Calculated properties

compound  space group  theory  result
LiYS2  R-3m  r²SCAN  cell volume V (hexagonal axes, 12 atoms) 245.1 Å³
BaV8O16  P-1  r2SCAN+U  cell volume (Z = 1) 291.2 Å³
Zn6PAs3  R-3m  GGA-PBEsol  volume of the unit cell (hexagonal axes) 580.6 Å³; number of formula units Z 3; volume per atom 19.35 Å³
Ga3RuMg3Ge2  P-62m  rVV10  conventional cell volume (Z = 1) 164.8 Å³; volume per atom 18.32 Å³
W5Si3-type pentavanadium trisilicide  -  PET-OMAD-S (machine-learned potential)  volume of the unit cell 405.3 Å³; number of formula units Z 4
InIr3S6  P2  r²SCAN  cell volume 341.4 Å³; number of atoms in the cell 20; volume per atom 17.07 Å³
MgPb2TeO6  R3  r²SCAN  volume of the unit cell (hexagonal axes, Z = 3) 384.9 Å³; volume per atom 12.83 Å³
Zr2HfN3  C2/m  GGA-PBE  cell volume 143.9 Å³; number of formula units Z 2